Computed values

[r2SCAN meta-GGA] VGe2 in P6222: rms displacement at 298 K (V, c) = 0.062 Å, rms displacement at 298 K (V, perpendicular to c) = 0.062 Å, rms displacement at 298 K (Ge, c) = 0.064 Å, rms displacement at 298 K (Ge, perpendicular to c) = 0.071 Å
[MACE-MPA-0 (machine-learned potential)] tetragonal NbTaTi2N4 in I4/mmm: elastic constant C44 = 58.14 GPa, Poisson's ratio (Hill average) = 0.331, longitudinal speed of sound in a polycrystal = 6.916 km/s, transverse speed of sound in a polycrystal = 3.474 km/s, elastic Debye temperature = 534.3 K
[HSE06 hybrid DFT] monoclinic Zn2P3Cl in C2/c: calculated least direct gap = 2.73 eV, calculated band gap with spin-orbit coupling = 2.45 eV
[r²SCAN+rVV10] C2H10N2O8P2Zn2 in C2/c: nearest neighbours (N–H) = 1.03 Å, nearest neighbours (H–C) = 1.09 Å, nearest neighbours (P–O) = 1.53 Å, nearest neighbours (Zn–O) = 1.92 Å
[r²SCAN+rVV10] BiInSn2S5 in Cmc21: energy of formation = -0.52 eV/atom
[r²SCAN+rVV10] triclinic C16H9BCl4F2N2O in P-1: energy of formation = -0.32 eV/atom
[r²SCAN+rVV10] tetragonal Ag2EuKTe4 in P4mm: mean Bader basin volume (K) = 20.9 Å³, mean Bader basin volume (Ag) = 21.0 Å³, mean Bader basin volume (Eu) = 20.6 Å³, mean Bader basin volume (Te) = 36.7 Å³
[r2SCAN meta-GGA] orthorhombic NdP3O9 in C222_1: strongest infrared line = 1281 cm-1, strongest infrared line's intensity = 1637 km/mol, total infrared intensity = 10594 km/mol, highest polar longitudinal frequency = 1365 cm-1
[r2SCAN meta-GGA] trigonal NbLiO3: compliances at 0 K (S11 + S12) = 4.56 1/TPa, compliances at 0 K (S13) = -1.25 1/TPa, compliances at 0 K (S33) = 4.98 1/TPa
[HSE06 hybrid DFT] AlF3 in Cmmm: calculated least direct gap = 10.36 eV, calculated band gap with spin-orbit coupling = 10.05 eV; vs measured: AlF3 (R-3c): band gap = 11.0 eV (approximate value)
[r2SCAN meta-GGA] tetragonal Ga4Cu3Se8 in P-4: energy of formation = -0.57 eV/atom
[r²SCAN+U shifted to the HSE06 gap] orthorhombic VP4O12 in Pbcn: refractive index at long wavelengths = 1.67, electronic permittivity = 2.78, refractive index at 589 nm = 1.70, birefringence at long wavelengths = 0.089, birefringence at 589 nm = 0.107, Abbe number = 22
[r2SCAN meta-GGA] rhombohedral GaCuF6 in R-3, temperature: 600 K: lattice thermal conductivity = 6.4 W/(m K), isotopically pure lattice thermal conductivity = 6.4 W/(m K), lattice thermal conductivity in 100 nm grains = 5.2 W/(m K), lattice thermal diffusivity = 1.8 mm²/s, isochoric heat capacity = 3.52 MJ/(m³ K), heat capacity weighted anharmonic linewidth percent of frequency = 3.9
[r2SCAN meta-GGA] tetragonal Pd9Mn7 in I4/mmm, temperature: 300 K (remark: metallic, and in good metals electrons carry most of the heat; the lattice part leaves out scattering by electrons, so may be too high): electronic thermal conductivity by Wiedemann Franz at 300 K (PBEsol) = 56 W/(m K), lattice thermal conductivity (a) = 5.4 W/(m K), lattice thermal conductivity (b) = 5.4 W/(m K), lattice thermal conductivity (c) = 6.3 W/(m K)
[r2SCAN meta-GGA] tetragonal Mg14YCa in P4/mmm: resistivity times mean free path along worst axis = 24.1 ×10⁻¹⁶ Ω m²
[r²SCAN+SOC] orthorhombic Sb2O6S in P2_12_12, p-type conduction: Seebeck coefficient at 900 K (doping 1e+18 per cm³) = 789 μV/K, Seebeck coefficient at 900 K (doping 1e+19 per cm³) = 590 μV/K, Seebeck coefficient at 900 K (doping 1e+20 per cm³) = 392 μV/K, Seebeck coefficient at 900 K (doping 1e+21 per cm³) = 191 μV/K
[r2SCAN meta-GGA] rhombohedral Nb2O3F3 in R-3m: unscreened plasma energy of free electrons = 3.45 eV, least unscreened plasma energy over polarisations = 2.84 eV, lowest plasmon = 1.93 eV, width of clear window above plasmon = 2.04 eV, sunlight absorbed by an opaque piece = 53 %, daylight through a 10 nm film = 98 %
[r²SCAN with HSE06 band edges] langasite-type SnGa5La3O14, F_O, Wyckoff position 2d (1/3, 2/3, 0.82), most favorable growth conditions for the defect (remark: By its imaginary polar vibration the perfect crystal would distort at 0 K, and these numbers are for the undistorted form): formation energy with Fermi level in mid gap = -0.11 eV
[r²SCAN+rVV10] tetragonal Ag4Li2K3Sb3S12 in I-4: bulk modulus = 35 GPa
[r²SCAN+SOC] KDP-type NH6AsO4, electrons as charge carriers: Seebeck coefficient at 900 K (doping 1e+18 per cm³) = -555 μV/K, Seebeck coefficient at 900 K (doping 1e+19 per cm³) = -358 μV/K, Seebeck coefficient at 900 K (doping 1e+20 per cm³) = -173 μV/K
[r2SCAN meta-GGA] orthorhombic AlGd in Pbcm: resistivity times mean free path along worst axis = 52.1 ×10⁻¹⁶ Ω m², spin polarisation of current = -12 %
[r²SCAN shifted to the HSE06 gap] Li7CrN4 in P42/nmc: calculated onset above band gap = 1.04 eV, onset of direct absorption at 10 per μm = 3.26 eV, direct absorption at 589 nm = 0.74 per μm, efficiency of an ideal solar cell 0.5 μm thick by direct absorption = 9.8 %
[r²SCAN+U with independent particles and r²SCAN+U's gap] trigonal V3K3O8 in P-3m1, gap: own, wavelength: 589, thickness: 500: absorption coefficient at 589 nm = 0.01 per μm, limiting solar efficiency of a film 500 nm thick = 16.1 %, electronic permittivity by independent particles = 4.48
[r²SCAN+rVV10] monoclinic C14H18BrF2NO3 in P2_1: hole mass (along a) = 4.5 m_e, hole mass (along b) = 15 m_e
[r²SCAN+rVV10 with HSE06 band edges] hexagonal CuLa3GeSe7 in P6_3, Mg_La (remark: further charges may be stable): transition level above valence band (0/-1) = 0.39 eV, transition level below conduction band (0/-1) = 1.76 eV
[r2SCAN meta-GGA] tetragonal SnNi6Si in P4/mmm: plasma frequency = 1.96 eV, rms Fermi velocity = 1.87 ×10⁵ m/s, resistivity times mean free path = 29.0 ×10⁻¹⁶ Ω m², lowest plasma frequency = 1.94 eV, highest plasma frequency = 2.01 eV, resistivity times mean free path along best axis = 25.6 ×10⁻¹⁶ Ω m²
[r2SCAN meta-GGA] monoclinic Au6Ag5Pd in C2/m: unscreened plasma energy of free electrons = 7.54 eV, least unscreened plasma energy over polarisations = 6.92 eV, plasmonic quality −ε1/ε2 at 633 nm = 1.8, sunlight absorbed by an opaque piece = 22 %, daylight through a 10 nm film = 49 %, width of hyperbolic range = 0.00 eV
[r2SCAN meta-GGA] orthorhombic InCu5Sc12 in Immm: unscreened plasma energy of free electrons = 1.31 eV, least unscreened plasma energy over polarisations = 1.20 eV, lowest plasmon = 13.02 eV, plasmonic quality −ε1/ε2 at 633 nm = 0.41, sunlight absorbed by an opaque piece = 42 %, daylight through a 10 nm film = 33 %
[r2SCAN meta-GGA] orthorhombic AuTm in Cmcm: mean Bader basin volume (Tm) = 15.9 Å³, mean Bader basin volume (Au) = 29.1 Å³
[r²SCAN+rVV10] La(111) on YOF(0001) (rhombohedral oxyfluoride structure) (remark: this method failed a lab check: a work of adhesion's change between two substrates): work of separation = 0.840 J/m², work of adhesion (at most twice the metal's surface energy) = 0.841 J/m², contact angle = 90.7 degrees
[r²SCAN+rVV10 shifted to the HSE06 gap] monoclinic PaLi2Cs2Se4 in C2/m: calculated onset above band gap = 0.90 eV, onset of direct absorption at 10 per μm = 4.43 eV, direct absorption at 589 nm = 0.00 per μm, efficiency of an ideal solar cell 0.5 μm thick by direct absorption = 5.7 %
[r2SCAN meta-GGA] orthorhombic Ta2MgO6 in Pbcn: mean phonon frequency (Mg) = 306 cm-1, mean phonon frequency (Ta) = 182 cm-1, mean phonon frequency (O) = 477 cm-1